First-principles data

HSE06+D3(BJ) gives In<sub>3</sub>Se<sub>4</sub> in R-3m, #166 a unit cell volume (hexagonal axes) of 505.0 Å³ and a number of formula units Z of 3.

r2SCAN+rVV10 gives Cu<sub>3</sub>As<sub>2</sub> in P-42<sub>1</sub>m, #113 a unit cell volume of 163.8 Å³ and a number of formula units Z of 2.

DFT (PBEsol) predicts that Ru<sub>3</sub>ZrSc<sub>2</sub>Si<sub>3</sub> in Amm2, #38 has a unit cell volume (18 atoms) of 274.5 Å³ and a volume per atom of 15.25 Å³.

DFT (PBEsol) gives YLuVAsO8 in I-4m2 a unit cell volume of 308.1 Å³ and a number of formula units Z of 2.

HSE06 hybrid DFT predicts that CrMnNb<sub>4</sub>B<sub>4</sub> in P4/m, #83 has a unit cell volume (10 atoms) of 111.8 Å³ and a volume per atom of 11.18 Å³.

r2SCAN+rVV10 gives Cu<sub>2</sub>KCl<sub>3</sub> in Immm, #71 a unit cell volume of 255.2 Å³ and a number of formula units Z of 2.

PBE+D3 predicts that wurtzite zinc telluride has a unit cell volume (Z = 2) of 113.3 Å³.

PET-OMAD-S (machine-learned potential) gives ZnSc<sub>2</sub>S<sub>4</sub> in Fd-3m, #227 a unit cell volume of 1124 Å³ and a number of formula units Z of 8.

r2SCAN meta-GGA predicts that Al<sub>4</sub>CoNi<sub>2</sub> in P4/mmm, #123 has a unit cell volume (Z = 1) of 91.55 Å³.

DFT (PBEsol) predicts that ZnCsAs in P6<sub>3</sub>/mmc, #194 has a unit cell volume of 178.3 Å³ and a number of atoms in the cell of 6.

r2SCAN meta-GGA predicts that CuCoScSi<sub>2</sub> in I-4m2, #119 has a unit cell volume of 140.8 Å³ and a number of formula units Z of 2.

r2SCAN meta-GGA gives La32N31Se in Pm-3m a unit cell volume of 1212 Å³ and a number of atoms in the cell of 64.

r2SCAN+rVV10 predicts that ZrMnSe<sub>3</sub> in Fddd, #70 has a unit cell volume (80 atoms) of 1881 Å³.

r2SCAN+U predicts that 2H delafossite cuprous chromite has a unit cell volume of 87.44 Å³ and a number of formula units Z of 2.

r2SCAN meta-GGA predicts that BiY<sub>2</sub>S in R-3m, #166 has a unit cell volume (hexagonal axes, 12 atoms) of 312.2 Å³.

DFT (PBE) gives Co<sub>7</sub>Tb<sub>2</sub>B<sub>3</sub> in P6/mmm, #191 a unit cell volume of 279.1 Å³, a number of formula units Z of 2 and a volume per atom of 11.63 Å³.

r2SCAN meta-GGA gives Ni<sub>2</sub>Ir<sub>3</sub>Co<sub>3</sub>Si<sub>4</sub> in I-42m, #121 a unit cell volume (Z = 2) of 315.4 Å³ and a volume per atom of 13.14 Å³.

r2SCAN meta-GGA gives sodium pyrosilicate (Na<sub>6</sub>Si<sub>2</sub>O<sub>7</sub>) in C2/m, #12 a unit cell volume of 1266 Å³ and a number of formula units Z of 6.

DFT (PBEsol) gives InTlSSe in P4/mmm, #123 a unit cell volume of 98.21 Å³, a number of formula units Z of 1 and a volume per atom of 24.55 Å³.

DFT (PBEsol) predicts that Hg<sub>3</sub>GaNi<sub>2</sub>Co<sub>2</sub> in Fmmm, #69 has a unit cell volume (32 atoms) of 449.1 Å³.

HSE06 hybrid DFT gives ZnPd<sub>2</sub>Zr in P6<sub>3</sub>/mmc, #194 a unit cell volume (Z = 2) of 136.1 Å³.

LAK predicts that cubic double perovskite MgSr2TeO6 in Fm-3m has a unit cell volume of 503.1 Å³ and a number of formula units Z of 4.

r2SCAN-L gives CdCaGe in P4/nmm, #129 a unit cell volume of 142.4 Å³ and a number of atoms in the cell of 6.

vdW-DF-cx gives Rb<sub>4</sub>SSe in P4/mmm, #123 a unit cell volume of 241.2 Å³ and a number of formula units Z of 1.